DFT results

Calculations on Na3Ca2RuO6 (C2/m) with r2SCAN yield a cell volume V (24 atoms) of 300.7 Å³ and a volume per atom of 12.53 Å³.
With r2SCAN, we obtain for AuPd2Ca (P4/mmm, tetragonal) a cell volume V of 70.56 Å³ and a number of formula units Z of 1.
Calculations on C12H10CdCl2N6S2 (P2/c, monoclinic) with r2SCAN+rVV10 yield a volume of the unit cell of 820.4 Å³, a number of formula units Z of 2 and a volume per atom of 12.43 Å³.
With r2SCAN+rVV10, we obtain for TlNaI2 (I4/mcm, tetragonal) a conventional cell volume of 565.3 Å³ and a number of formula units Z of 4.
With BEEF-vdW, we obtain for Pb2GeO4 (Fddd, orthorhombic) a cell volume (56 atoms) of 967.6 Å³.
Calculations on Na2MnSO4F2 (P-1, triclinic) with r2SCAN yield a conventional cell volume of 258.0 Å³ and a number of formula units Z of 2.
With r2SCAN, we obtain for IrAgO3 (Fd-3m, cubic) a conventional cell volume of 1020 Å³ and a number of atoms in the cell of 80.
Calculations on ZnMg3O4 (R-3m, rhombohedral) with rigid-ion Morse (force field) yield a unit cell volume (hexagonal axes) of 225.7 Å³ and a number of formula units Z of 3.
Calculations on Na4Cl3Br (Pm-3m, cubic) with PET-MAD-S 1.6 (machine-learned potential) yield a unit cell volume of 184.9 Å³, a number of formula units Z of 1 and a volume per atom of 23.11 Å³.
Calculations on PbPu3 (Pm-3m, cubic) with r2SCAN yield a unit cell volume (4 atoms) of 111.7 Å³ and a volume per atom of 27.92 Å³.
Calculations on NbScF8 (Amm2, orthorhombic) with SevenNet-0 (machine-learned potential) yield a unit cell volume (20 atoms) of 261.5 Å³.
With r2SCAN, we obtain for TaAu2 (Immm) a unit cell volume (6 atoms) of 102.8 Å³ and a volume per atom of 17.14 Å³.